Computed values

With DFT (r2SCAN), we obtain for Ca3Cu4Ga2 in C2/m an imaginary part of the interband dielectric function at 0.5 eV of 81, an imaginary part of the interband dielectric function at 0.75 eV of 65, an imaginary part of the interband dielectric function at 1 eV of 40, an imaginary part of the interband dielectric function at 1.25 eV of 25, an imaginary part of the interband dielectric function at 1.5 eV of 16 and an imaginary part of the interband dielectric function at 2 eV of 10.
Calculations on tungstic oxide in Cmcm, no. 63 with GW (G0W0@r²SCAN) yield a calculated energy band gap of 3.0 eV. When WO3 (P21/c) is measured, the band gap is 2.6 eV (n-type).
Calculations on Ti₂FePt₉ in P4/mmm, no. 123 with DFT (r2SCAN) yield a n(Ti 3d) per atom summed over filled states of 2.7, a DOS-weighted average of E − EF over occupied Ti 3d states of -3.25 eV, a n(Fe 3d) per atom summed over filled states of 6.3, a DOS-weighted average of E − EF over occupied Fe 3d states of -4.42 eV, a n(Pt 5d) per atom summed over filled states of 9.0 and a DOS-weighted average of E − EF over occupied Pt 5d states of -3.87 eV.
Calculations on Ca13Ir2 in P-1 with DFT (r2SCAN) yield an average net Bader charge per Ca atom of 0.64 e and an average net Bader charge per Ir atom of -3.92 e.
With DFT (r2SCAN), we obtain for the (111) surface of CaFe2SiC in Cmcm a surface energy of 1.7 J/m2.
Calculations on NaPb₂NpTe₄ in P2/m, no. 10 with r²SCAN+rVV10 yield a hull distance of 34 meV per atom, an atomisation energy per atom of 3.66 eV atom⁻¹, a crystallographic density Dx of 7.36 g/cm3 and a formation energy E_f calculated with spin–orbit coupling (SOC) of -0.799 eV atom⁻¹.
With DFT (r2SCAN), we obtain for ScPdPtAg in Pmmm, no. 47 a magnitude of CQ(Pd) of 119 MHz, a frequency of the uppermost Pd NQR line of 33.5 MHz, a silver electric field gradient (Vzz) of -6.12 ×10²¹ V/m² and an asymmetry parameter η of the Ag EFG tensor of 0.55.
Calculations on Ba₂ScCl₇ in P2₁, no. 4 with r²SCAN+rVV10 yield a net magnetization of 0.0 μB/atom.
With r²SCAN+rVV10 shifted to the HSE06 gap, we obtain for NaMgInBr₆ in P3̄1c, no. 163 an index of refraction at 589 nm for light polarized perpendicular to the c-axis of 1.94 and a refractive index for 589 nm light polarised parallel to the c-axis of 1.91.
With DFT (r2SCAN), we obtain for Na₅InS₄ in P2₁/m, no. 11 a total (electronic + ionic) dielectric constant of 9.
With DFT (r2SCAN), we obtain for a TiV₂O₇(100) slab in Pa3̄, no. 205 (top layer O, then V, from the bulk band edges) a surface electron affinity (EA) of 6.7 eV.
With hybrid DFT (HSE06), we obtain for Hg₃Zn₂Te₅ in Imm2, no. 44 a calculated smallest direct gap of 0.691 eV.
With DFT (r2SCAN), we obtain for Sr₂LaTaN₄ in Pmn2₁, no. 31 (remark: signs depend on the cell's orientation) an electrooptic constant r33 of 7.48 pm/V, an electrooptic constant r23 of -3.28 pm/V, an electrooptic constant r13 of -3.11 pm/V, an electrooptic constant r42 of -1.74 pm/V and an electrooptic constant r51 of -1.40 pm/V.
With DFT (r2SCAN), we obtain for KCsMg₂As₂ in P4mm, no. 99 a calculated smallest direct gap of 1.603 eV.
Calculations on Sc₂Pd₃Sn in P3̄m1, no. 164 with DFT (r2SCAN) yield a bulk resistivity times mean free path along the axis where the product is largest of 20.6 ×10⁻¹⁶ Ω m².
Calculations on Sn₂AsP in R3̄m, no. 166 with DFT (r2SCAN) yield a ΔHf of 0.0 eV atom⁻¹.